Within PBEsol, ordered Mg₀.₂₅Zn₀.₇₅S₀.₂₅Te₀.₇₅ (space group R3m, #160) is found to have a mean electron mass of 0.14 electron masses.
Within rVV10, body-centered cubic argon is found to have a mean electron mass of 0.54 electron masses. In the lab, Ar (solid, Fm-3m) shows an electron mass of 0.45 m_e (from Wannier series of methyl iodide impurity, impurity absorption spectra).
PbBa₄Cl₁₀ (space group R3̄m, #166) was studied in r²SCAN+rVV10, where its mean electron mass equals 2.30 electron masses.
Within r²SCAN+rVV10, cubic cesium titanium iodide is found to have a mean electron mass of 2.00 electron masses.
Within vdW-DF-cx, ordered ZrI₀.₅Cl₀.₅Br₂ (space group Cm, #8) (Cm ordering, 67% unlike pairs) (remark: doubtful: the gap is so narrow that the bands may be inverted) is found to have a mean electron mass of 2.06 electron masses.
MnRb₂I₄ (space group I4/mmm, #139) was studied in LMBJ, where its mean electron mass equals 1.96 electron masses.
C₄H₃OsO₄P (space group Cc, #9) was studied in rVV10, where its mean electron mass equals 3.56 electron masses.
AuLaBaTeS₂ (space group Cmcm, #63) was studied in r²SCAN+rVV10, where its mean electron mass equals 0.87 electron masses.
Na3Ir2O6 (space group R-3) was studied in r2SCAN, where its mean electron mass equals 4.00 electron masses.
AcNF (space group C2/m, #12) was studied in r2SCAN, where its mean electron mass equals 0.97 electron masses.
ordered Hg₀.₅Cd₀.₅S (space group P4̄m2, #115) was studied in r²SCAN+rVV10, where its mean electron mass equals 0.09 electron masses.
ZnBAsO5 (space group P3121) was studied in PBEsol, where its mean electron mass equals 0.33 electron masses.
Within PBEsol, InGaAl2Sb4 (space group P-4m2) (remark: doubtful: two programs disagree under PBEsol) is found to have a mean electron mass of 0.04 electron masses.
Within r²SCAN+rVV10, InPbI₂Cl (space group Cmcm, #63) is found to have a mean electron mass of 0.46 electron masses.
Ga₃Ba₃N₅ (space group C2/c, #15) was studied in r2SCAN, where its mean electron mass equals 0.35 electron masses.
Within r2SCAN, Mg₄Bi₂O₉ (space group P3̄c1, #165) is found to have a mean electron mass of 0.35 electron masses.
Within r²SCAN+rVV10, CoSCl (space group Pmmn, #59) is found to have a mean electron mass of 0.55 electron masses.
BiGaPt₂Zr₂ (space group I4̄2d, #122) (+1% biaxial strain parallel to (110)) was studied in HSE06, where its mean electron mass equals 0.72 electron masses.
AlCrLa₂O₆ (space group P4/mmm, #123) was studied in r2SCAN (remark: not the ground state), where its mean electron mass equals 0.66 electron masses.
Within r2SCAN, MgCa₂S₃ (space group P3̄m1, #164) is found to have a mean electron mass of 0.46 electron masses.
CsCeHgTe3 (space group Cmcm) was studied in r²SCAN+rVV10, where its mean electron mass equals 0.38 electron masses.
Cu6SnMoS8 (space group F-43m) was studied in PBEsol, where its mean electron mass equals 0.15 electron masses.
Within r2SCAN, UKO₂S (space group P4mm, #99) is found to have a mean electron mass of 5.80 electron masses.
PbZrO₄ (space group I4̄m2, #119) was studied in r2SCAN, where its mean electron mass equals 0.54 electron masses.
Within r2SCAN, PtHfSr₂O₆ (space group C2/m, #12) (remark: doubtful) is found to have a mean electron mass of 0.49 electron masses.
NaMg4As3 (space group R-3m) was studied in r2SCAN, where its mean electron mass equals 0.25 electron masses.
Within HSE06, PbAgLiF₆ (space group P312, #149) is found to have a mean electron mass of 0.76 electron masses.
Within AM05, Ag2GaAsSe4 (space group I-4) is found to have a mean electron mass of 0.39 electron masses.
Within r²SCAN+rVV10, (C₄H₄N₂)(C₆H₂O₂F₄) (space group P1̄, #2) is found to have a mean electron mass of 8.00 electron masses.
BiScY₂S₆ (space group C2/m, #12) was studied in AK13, where its mean electron mass equals 0.55 electron masses.
NZP-type KZr₂As₃O₁₂ was studied in r2SCAN, where its mean electron mass equals 4.00 electron masses.
Within r2SCAN, Li4Sr3Sn2N6 (space group C2/m) is found to have a mean electron mass of 0.28 electron masses.